Computed values

Crystal & Space group & Theory & Remark & Result \\
\hline
SnTe & Pnma & r2SCAN + SOC & The undoped crystal's own electrons and holes change the coefficient by 10 μV/K or more up to 10¹⁸ per cm³ at 300 K, up to 10¹⁹ at 600 K and up to 10²⁰ at 900 K, and the second set's often at heavier doping and lower temperature too. Those values, of which some even have their sign reversed, hang on the gap, and on giving electrons and holes the same relaxation time. r2SCAN usually makes a gap too narrow. HSE06 gives these bands a gap of 0.37 eV & undoped electrical conductivity over relaxation time along the a axis at 600 K 1.4 ×10¹⁸ per Ω m s; undoped electrical conductivity over relaxation time along the a axis at 900 K 5.1 ×10¹⁸ per Ω m s; b-axis electrical conductivity per relaxation time σ/τ of the undoped material at 300 K 0.026 ×10¹⁸ per Ω m s; b-axis electrical conductivity per relaxation time σ/τ of the undoped material at 600 K 0.58 ×10¹⁸ per Ω m s; b-axis electrical conductivity per relaxation time σ/τ of the undoped material at 900 K 2.0 ×10¹⁸ per Ω m s \\
Bi8Te9 & R-3m & HSE06 + SOC & - & undoped electrical conductivity over relaxation time along the a axis at 300 K 13 ×10¹⁸ per Ω m s; undoped electrical conductivity over relaxation time along the a axis at 600 K 16 ×10¹⁸ per Ω m s; undoped electrical conductivity over relaxation time along the a axis at 900 K 20 ×10¹⁸ per Ω m s \\
PbSe & P6_3mc & HSE06 + SOC & - & undoped electrical conductivity over relaxation time along the a axis at 300 K 0.25 ×10¹⁸ per Ω m s; undoped electrical conductivity over relaxation time along the a axis at 600 K 1.5 ×10¹⁸ per Ω m s; undoped electrical conductivity over relaxation time along the a axis at 900 K 3.7 ×10¹⁸ per Ω m s; intrinsic σ/τ along c at 300 K 0.33 ×10¹⁸ per Ω m s; intrinsic σ/τ along c at 600 K 2.1 ×10¹⁸ per Ω m s; intrinsic σ/τ along c at 900 K 5.6 ×10¹⁸ per Ω m s \\
InScSe2 & R3m & r2SCAN + SOC & The undoped crystal's own electrons and holes change the coefficient by 10 μV/K or more up to 10¹⁹ per cm³ at 300 K, up to 10¹⁹ at 600 K and up to 10²⁰ at 900 K, and the second set's often at heavier doping and lower temperature too. Those values, of which some even have their sign reversed, hang on the gap, and on giving electrons and holes the same relaxation time. r2SCAN usually makes a gap too narrow. HSE06 gives these bands a gap of 0.36 eV & relaxation-time-normalized electrical conductivity of the undoped crystal at 300 K 0.56 ×10¹⁸ per Ω m s; relaxation-time-normalized electrical conductivity of the undoped crystal at 600 K 2.5 ×10¹⁸ per Ω m s; relaxation-time-normalized electrical conductivity of the undoped crystal at 900 K 5.3 ×10¹⁸ per Ω m s \\
Ag2GeTeS2 & Imm2 & r2SCAN + SOC & The undoped crystal's own electrons and holes change the coefficient by 10 μV/K or more up to 10¹⁸ per cm³ at 600 K and up to 10¹⁹ at 900 K, and the second set's often at heavier doping and lower temperature too. Those values, of which some even have their sign reversed, hang on the gap, and on giving electrons and holes the same relaxation time. r2SCAN usually makes a gap too narrow. HSE06 gives these bands a gap of 0.97 eV & undoped electrical conductivity over relaxation time along the a axis at 300 K 0.00077 ×10¹⁸ per Ω m s; undoped electrical conductivity over relaxation time along the a axis at 600 K 0.14 ×10¹⁸ per Ω m s; undoped electrical conductivity over relaxation time along the a axis at 900 K 1.2 ×10¹⁸ per Ω m s; b-axis electrical conductivity per relaxation time σ/τ of the undoped material at 300 K 0.00015 ×10¹⁸ per Ω m s; b-axis electrical conductivity per relaxation time σ/τ of the undoped material at 600 K 0.021 ×10¹⁸ per Ω m s; b-axis electrical conductivity per relaxation time σ/τ of the undoped material at 900 K 0.13 ×10¹⁸ per Ω m s \\
AuPS4 & P-1 & r2SCAN + SOC & The undoped crystal's own electrons and holes change the coefficient by 10 μV/K or more up to 10¹⁸ per cm³ at 900 K, and the second set's often at heavier doping and lower temperature too. Those values hang on the gap, and on giving electrons and holes the same relaxation time. r2SCAN usually makes a gap too narrow. HSE06 gives these bands a gap of 1.90 eV & σ/τ (undoped, best-conducting axis, 600 K) 0.00010 ×10¹⁸ per Ω m s; σ/τ (undoped, best-conducting axis, 900 K) 0.0079 ×10¹⁸ per Ω m s; undoped σ/τ along the second-best conducting axis at 600 K 5.6e-05 ×10¹⁸ per Ω m s; undoped σ/τ along the second-best conducting axis at 900 K 0.0045 ×10¹⁸ per Ω m s; intrinsic conductivity per relaxation time σ/τ at 600 K along the least conductive axis 2.4e-05 ×10¹⁸ per Ω m s; intrinsic conductivity per relaxation time σ/τ at 900 K along the least conductive axis 0.0021 ×10¹⁸ per Ω m s \\
AgRhS2O8 & C2/m & r2SCAN + SOC & - & relaxation-time-normalized electrical conductivity of the undoped crystal at 900 K 0.0010 ×10¹⁸ per Ω m s \\
ZnBeSi2P4 & I-4 & HSE06 + SOC & - & relaxation-time-normalized electrical conductivity of the undoped crystal at 900 K 7e-05 ×10¹⁸ per Ω m s \\
PtSeO3 & P2_1/m & r2SCAN + SOC & - & σ/τ (undoped, best-conducting axis, 900 K) 0.00014 ×10¹⁸ per Ω m s; undoped σ/τ along the second-best conducting axis at 900 K 7.7e-05 ×10¹⁸ per Ω m s; intrinsic conductivity per relaxation time σ/τ at 900 K along the least conductive axis 3.9e-05 ×10¹⁸ per Ω m s \\
Sn8Ba3Li4 & C2/m & r2SCAN + SOC & The undoped crystal's own electrons and holes change the coefficient by 10 μV/K or more up to 10²⁰ per cm³ at 300 K, up to 10²¹ at 600 K and up to 10²¹ at 900 K, and the second set's often at heavier doping and lower temperature too. Those values, of which some even have their sign reversed, hang on the overlap, and on giving electrons and holes the same relaxation time. r2SCAN can close a real gap. HSE06 gives these bands no gap & relaxation-time-normalized electrical conductivity of the undoped crystal at 300 K 51 ×10¹⁸ per Ω m s; relaxation-time-normalized electrical conductivity of the undoped crystal at 600 K 53 ×10¹⁸ per Ω m s; relaxation-time-normalized electrical conductivity of the undoped crystal at 900 K 56 ×10¹⁸ per Ω m s \\
CdO & P63mc & r2SCAN + SOC & The undoped crystal's own electrons and holes change the coefficient by 10 μV/K or more up to 10¹⁹ per cm³ at 300 K, up to 10²⁰ at 600 K and up to 10²⁰ at 900 K, and the second set's often at heavier doping and lower temperature too. Those values, of which some even have their sign reversed, hang on the gap, and on giving electrons and holes the same relaxation time. r2SCAN usually makes a gap too narrow & relaxation-time-normalized electrical conductivity of the undoped crystal at 300 K 0.26 ×10¹⁸ per Ω m s; relaxation-time-normalized electrical conductivity of the undoped crystal at 600 K 1.3 ×10¹⁸ per Ω m s; relaxation-time-normalized electrical conductivity of the undoped crystal at 900 K 2.8 ×10¹⁸ per Ω m s \\
Ag2GeTeO6 & R3 & r2SCAN + SOC & The undoped crystal's own electrons and holes change the coefficient by 10 μV/K or more up to 10¹⁸ per cm³ at 600 K and up to 10¹⁹ at 900 K, and the second set's often at heavier doping and lower temperature too. Those values, of which some even have their sign reversed, hang on the gap, and on giving electrons and holes the same relaxation time. r2SCAN usually makes a gap too narrow. HSE06 gives these bands a gap of 1.97 eV & relaxation-time-normalized electrical conductivity of the undoped crystal at 600 K 0.0059 ×10¹⁸ per Ω m s; relaxation-time-normalized electrical conductivity of the undoped crystal at 900 K 0.14 ×10¹⁸ per Ω m s \\
BiSe2 & C2/m & r2SCAN + SOC & The undoped crystal's own electrons and holes change the coefficient by 10 μV/K or more up to 10¹⁸ per cm³ at 600 K and up to 10¹⁹ at 900 K, and the second set's often at heavier doping and lower temperature too. Those values hang on the gap, and on giving electrons and holes the same relaxation time. r2SCAN usually makes a gap too narrow. HSE06 gives these bands a gap of 0.70 eV & relaxation-time-normalized electrical conductivity of the undoped crystal at 300 K 0.00011 ×10¹⁸ per Ω m s; relaxation-time-normalized electrical conductivity of the undoped crystal at 600 K 0.038 ×10¹⁸ per Ω m s; relaxation-time-normalized electrical conductivity of the undoped crystal at 900 K 0.38 ×10¹⁸ per Ω m s \\
AuLa2As2O & C2/m & HSE06 + SOC & - & σ/τ (undoped, best-conducting axis, 300 K) 0.021 ×10¹⁸ per Ω m s; σ/τ (undoped, best-conducting axis, 600 K) 0.71 ×10¹⁸ per Ω m s; σ/τ (undoped, best-conducting axis, 900 K) 2.7 ×10¹⁸ per Ω m s; undoped σ/τ along the second-best conducting axis at 300 K 0.011 ×10¹⁸ per Ω m s; undoped σ/τ along the second-best conducting axis at 600 K 0.52 ×10¹⁸ per Ω m s; undoped σ/τ along the second-best conducting axis at 900 K 2.5 ×10¹⁸ per Ω m s \\
Be2SnGeAs4 & I-4 & HSE06 + SOC & - & relaxation-time-normalized electrical conductivity of the undoped crystal at 600 K 4e-05 ×10¹⁸ per Ω m s; relaxation-time-normalized electrical conductivity of the undoped crystal at 900 K 0.0043 ×10¹⁸ per Ω m s \\
AlGaCu2Te4 & I-42m & HSE06 + SOC & - & relaxation-time-normalized electrical conductivity of the undoped crystal at 600 K 0.00079 ×10¹⁸ per Ω m s; relaxation-time-normalized electrical conductivity of the undoped crystal at 900 K 0.027 ×10¹⁸ per Ω m s \\
CaMg2Sb2 & P-3m1 & HSE06 + SOC & - & relaxation-time-normalized electrical conductivity of the undoped crystal at 600 K 9.3e-05 ×10¹⁸ per Ω m s; relaxation-time-normalized electrical conductivity of the undoped crystal at 900 K 0.0072 ×10¹⁸ per Ω m s \\
AuAlTe2 & Pccm & r2SCAN + SOC & - & undoped electrical conductivity over relaxation time along the a axis at 600 K 6.2e-05 ×10¹⁸ per Ω m s; undoped electrical conductivity over relaxation time along the a axis at 900 K 0.0036 ×10¹⁸ per Ω m s; b-axis electrical conductivity per relaxation time σ/τ of the undoped material at 600 K 8e-05 ×10¹⁸ per Ω m s; b-axis electrical conductivity per relaxation time σ/τ of the undoped material at 900 K 0.0049 ×10¹⁸ per Ω m s; intrinsic σ/τ along c at 600 K 0.00013 ×10¹⁸ per Ω m s; intrinsic σ/τ along c at 900 K 0.0077 ×10¹⁸ per Ω m s \\
Rb3Sb2Br9 & P-3m1 & r2SCAN + SOC & - & undoped electrical conductivity over relaxation time along the a axis at 900 K 6.9e-05 ×10¹⁸ per Ω m s; intrinsic σ/τ along c at 900 K 0.00011 ×10¹⁸ per Ω m s \\
monoclinic GeAs & - & HSE06 + SOC & - & σ/τ (undoped, best-conducting axis, 600 K) 0.00097 ×10¹⁸ per Ω m s; σ/τ (undoped, best-conducting axis, 900 K) 0.041 ×10¹⁸ per Ω m s; undoped σ/τ along the second-best conducting axis at 600 K 0.00075 ×10¹⁸ per Ω m s; undoped σ/τ along the second-best conducting axis at 900 K 0.034 ×10¹⁸ per Ω m s; intrinsic conductivity per relaxation time σ/τ at 600 K along the least conductive axis 0.00043 ×10¹⁸ per Ω m s; intrinsic conductivity per relaxation time σ/τ at 900 K along the least conductive axis 0.018 ×10¹⁸ per Ω m s \\
NiSrC2 & Amm2 & HSE06 + SOC & - & undoped electrical conductivity over relaxation time along the a axis at 300 K 0.00010 ×10¹⁸ per Ω m s; undoped electrical conductivity over relaxation time along the a axis at 600 K 0.042 ×10¹⁸ per Ω m s; undoped electrical conductivity over relaxation time along the a axis at 900 K 0.42 ×10¹⁸ per Ω m s; b-axis electrical conductivity per relaxation time σ/τ of the undoped material at 300 K 0.00011 ×10¹⁸ per Ω m s; b-axis electrical conductivity per relaxation time σ/τ of the undoped material at 600 K 0.047 ×10¹⁸ per Ω m s; b-axis electrical conductivity per relaxation time σ/τ of the undoped material at 900 K 0.49 ×10¹⁸ per Ω m s \\
IrYGe2 & Immm & HSE06 + SOC & - & intrinsic σ/τ along c at 300 K 100 ×10¹⁸ per Ω m s; intrinsic σ/τ along c at 600 K 100 ×10¹⁸ per Ω m s; intrinsic σ/τ along c at 900 K 100 ×10¹⁸ per Ω m s \\
BaIn & Cmcm & r2SCAN + SOC & The undoped crystal's own electrons and holes change the coefficient by 10 μV/K or more up to 10²¹ per cm³ at 300 K, up to 10²¹ at 600 K and up to 10²¹ at 900 K, and the second set's often at heavier doping and lower temperature too. Those values, of which some even have their sign reversed, hang on the overlap, and on giving electrons and holes the same relaxation time. r2SCAN can close a real gap. HSE06 gives these bands no gap & undoped electrical conductivity over relaxation time along the a axis at 300 K 69 ×10¹⁸ per Ω m s; undoped electrical conductivity over relaxation time along the a axis at 600 K 71 ×10¹⁸ per Ω m s; undoped electrical conductivity over relaxation time along the a axis at 900 K 76 ×10¹⁸ per Ω m s; b-axis electrical conductivity per relaxation time σ/τ of the undoped material at 300 K 77 ×10¹⁸ per Ω m s; b-axis electrical conductivity per relaxation time σ/τ of the undoped material at 600 K 77 ×10¹⁸ per Ω m s; b-axis electrical conductivity per relaxation time σ/τ of the undoped material at 900 K 77 ×10¹⁸ per Ω m s \\
SrCd2Sb2 & P-3m1 & HSE06 + SOC & - & undoped electrical conductivity over relaxation time along the a axis at 300 K 0.00072 ×10¹⁸ per Ω m s; undoped electrical conductivity over relaxation time along the a axis at 600 K 0.10 ×10¹⁸ per Ω m s; undoped electrical conductivity over relaxation time along the a axis at 900 K 0.70 ×10¹⁸ per Ω m s; intrinsic σ/τ along c at 300 K 0.00014 ×10¹⁸ per Ω m s; intrinsic σ/τ along c at 600 K 0.025 ×10¹⁸ per Ω m s; intrinsic σ/τ along c at 900 K 0.20 ×10¹⁸ per Ω m s \\